{"compound": "AlMg2O6Sb", "space_group": "No. 146", "method": "r²SCAN", "electron mass (in the ab plane) [m_e]": 0.45, "electron mass (along c) [m_e]": 0.41}
{"compound": "In3MoS2", "space_group": "No. 187", "method": "r2SCAN+rVV10", "density [g/cm³]": 6.26, "cohesive energy [eV/atom]": 3.80, "states at Fermi level [per eV per atom]": 0.267}
{"compound": "Li2Ca3PuO6", "space_group": "C2/m", "method": "r²SCAN", "net magnetic moment [μB per atom]": 0.00}
{"compound": "magnesium orthogermanate", "space_group": "No. 227", "system": "uniaxially strained by -3% along [001]", "method": "GGA-PBEsol", "lowest optical phonon at the zone centre (negative if imaginary) [cm⁻¹]": 192.3}
{"compound": "B4Eu4F2O11", "space_group": "No. 15", "method": "r²SCAN", "electron density of states mass [m_e]": 21, "effective density of conduction states at 300 K [per cm³]": 2.5e+21, "distance to the next conduction band of its spin [eV]": 0.00, "distance to the conduction bottom of the other spin [eV]": 3.95, "hole mass [m_e]": 7.6, "hole density of states mass [m_e]": 5.5}
{"compound": "GaAl3As4", "space_group": "P-43m", "method": "derived from a search for surface states (r2SCAN)", "share of the crystal's semilocal gap that the face keeps [%]": 88}
{"compound": "F7TlY2", "space_group": "No. 65", "method": "r²SCAN", "distance to the next valence band [eV]": 0.70}
{"compound": "Ba2Ca2OSb2", "space_group": "No. 139", "system": "T/K = 300", "method": "r2SCAN+rVV10", "lattice thermal conductivity within one 100 nm grain (a) [W/(m K)]": 2.9, "lattice thermal conductivity within one 100 nm grain (b) [W/(m K)]": 2.9, "lattice thermal conductivity within one 100 nm grain (c) [W/(m K)]": 0.89}